DFT results

According to DFT-PBEsol, the Ni$_3$PdPt$_2$ (11$\bar{2}$0) surface in No. 156 (4.0 Å film) has a magnetic moment of 0.65 μB/atom.
According to optB88-vdW, Mo$_5$Ta$_3$ in No. 44 has a density of states within about 0.2 eV of the Fermi level of 0.499 states/eV per atom.
At the DFT-r2SCAN level, the full-Heusler SnPt$_2$Sc (211) surface shows a work function of 4.03 eV.
According to DFT-HSE06, the $\mathrm{O_{i}}$–$\mathrm{O_{i}}$ complex in α-alumina in No. 167 has a binding energy (positive if they attract) (Fermi level at mid-gap) of 0.40 eV and a binding energy (positive if they attract) (between neutral defects) of 0.40 eV.
According to SevenNet-l3i5+D3(BJ) (machine-learned potential), rhombohedral bismuth telluride in No. 166 (+3% uniaxial strain along [11-20], other dimensions held) has a lowest optical phonon at the zone centre (negative if imaginary) of 34.77 cm⁻¹.
At the Stillinger-Weber (force field) level, Cd$_6$S$_5$Se in No. 160 (at 1 GPa) shows a volume of 24.9 Å³/atom.
At the HSE06 + spin-orbit coupling level, the In$_{0.5}$Al$_{0.1875}$Ga$_{0.3125}$As/InGaP (In content 75%) interface, strained to InP (001) shows an electron barrier from the first layer into the second of 0.154 eV, a hole barrier from the first layer into the second of 0.253 eV, a calculated first layer's gap of 0.931 eV and a calculated second layer's gap of 1.34 eV.
According to PET-OMat-S (machine-learned potential), Al$_5$PtNbTi in No. 25 has a formation energy of -0.53 eV/atom.
According to r2SCAN+U, AlMnYO$_5$ in No. 55 has a field gradient Vzz (Al) of 2.15 ×10²¹ V/m², a field gradient's asymmetry (Al) of 0.01, a quadrupole coupling size (Al) of 7.62 MHz and a highest NQR line (Al) of 2.29 MHz.
At the DFT-r2SCAN level, Ga$_3$PdRh$_4$ in No. 123 shows an interband ε2 (3 eV) of 13 and an interband ε2 (5 eV) of 7.0.
According to r2SCAN+rVV10, Pd$_2$SeS in No. 26 has a density of 7.27 g/cm³, an energy above competing phases of 3 meV/atom and a cohesive energy of 4.09 eV/atom.
According to r2SCAN with hybrid band edges, amorphous La0.8Sc0.2O1.5 on 4H-SiC (remark: a learned potential made the glass; this method failed a lab check: barrier for electrons) has an electron barrier of 0.278 eV.